First-principles data

crystal	space group	functional	energy gain of the FM state over the most stable alternative spin configuration [meV per magnetic atom]
MnV5O12	P2/c	r2SCAN+U	8